compound, symmetry, method, L* (CIELAB colour), CIELAB red-green coordinate a*, b* value, colour coordinate C* (CIELAB)
orthorhombic ordered W0.25Mo0.75Cr, Pmmm, r²SCAN, 82, -2, 2, 3
tetragonal Mg2CuGa8, P4/mmm, r²SCAN, 93, 1, 0.00, 1
hexagonal La2RuAl, P63cm, r²SCAN, 78, 0.00, -2, 2
orthorhombic Sc2Pd5Zn, Pbam, r²SCAN, 82, -3, -1, 3